Nb₃Ca₅O₁₂ in P2₁/c, No. 14 was studied in r²SCAN, where its B0 equals 126 GPa.

Within r2SCAN+U, FeHP₂O₇ in P2₁/c, No. 14 is found to have a B0 of 34 GPa.

Within r2SCAN+U, Co6OF11 in Amm2 is found to have a B0 of 121 GPa.

Within r²SCAN, PdTi₂ZrO in I4/mcm, No. 140 is found to have a B0 of 172 GPa.